C25H25BrO5 (P1) | r²SCAN+rVV10 | EFG Vzz (Br) 73.4 ×10²¹ V/m² | asymmetry parameter η of the Br EFG tensor 0.08 | Br NQCC (absolute value) 548 MHz | Br NQR frequency ν_NQR (highest line) 274 MHz
In(101) on a Mo-terminated cubic perovskite-type SrMoO₃(001) substrate | r²SCAN+rVV10 | work of separation (WoS) 1.14 J m⁻² | adhesion energy Wad (capped at twice the metal's surface energy) 1.03 J m⁻² | contact angle θ 0 degrees | metal–substrate distance 2.47 Å
alpha-quartz beryllium fluoride | r2SCAN | number of electrons in occupied 2p states per F atom 5.6 | occupied F 2p band center relative to the valence band maximum -1.69 eV
L21 InMnCu₂(111) surface, terminated by half a layer of Mn over Cu | r2SCAN | perpendicular relaxation of the outermost manganese atoms away from the slab's central plane -0.25 Å
monoclinic SnCdSr₂Cl₈ (P2/m) | r²SCAN with spin–orbit coupling | valence-band spin splitting Δv 0.00 meV | linear-in-k valence-band spin-splitting parameter 0.00 eV Å | CB spin splitting 0.00 meV | conduction-band spin-splitting coefficient α 0.00 eV Å
orthorhombic NiAgPS₄ (Pnma) | r²SCAN+rVV10 | crystal density 4.01 g cm⁻³ | ΔE vs. competing phases 43 meV atom⁻¹ | cohesive energy per atom 3.74 eV/atom
tetragonal GaIr₂LaSi (P4/nmm) | r2SCAN | average QTAIM charge of La 1.63 e | average QTAIM charge of Ir -1.50 e | average QTAIM charge of Ga 0.39 e | average QTAIM charge of Si 0.98 e
triclinic AuCsI₄O₁₂ (P-1) | r2SCAN | EFG Vzz (Cs) -4.68 ×10²¹ V/m² | asymmetry parameter η of the Cs EFG tensor 0.57 | Cs NQCC (absolute value) 0.389 MHz | Cs NQR frequency ν_NQR (highest line) 0.080 MHz
ZnIn7 (Fm-3m) | r2SCAN | atomic volume 25.0 Å^3/atom
orthorhombic Ag₂OF (Imma) | r2SCAN | magnetic moment 0.00 μB per atom
triclinic V₂NbO₆ (P1) | r²SCAN+U | F_vib(50 K) 74 meV atom⁻¹ | F_vib(100 K) 73 meV atom⁻¹ | F_vib(200 K) 66 meV atom⁻¹ | F_vib(298 K) 53 meV atom⁻¹ | F_vib(600 K) -23 meV atom⁻¹ | F_vib(1000 K) -178 meV atom⁻¹
monoclinic AlAu₃Y (P2₁/m) | r2SCAN | EFG Vzz (Y) -3.84 ×10²¹ V/m² | asymmetry parameter η of the Y EFG tensor 0.57 | EFG Vzz (Al) 0.85 ×10²¹ V/m² | asymmetry parameter η of the Al EFG tensor 0.77 | Al NQCC (absolute value) 3.03 MHz | Al NQR frequency ν_NQR (highest line) 0.832 MHz